First-principles data

With r2SCAN+rVV10, we obtain for ML SnO in contact with Ag(111) an unrelaxed interfacial cleavage energy of 0.815 J/m2, an equilibrium interlayer distance deq of 2.53 Å, a work function Φ of the contact of 4.53 eV and an E_vac(with sheet) − E_vac(without sheet) of -0.957 eV.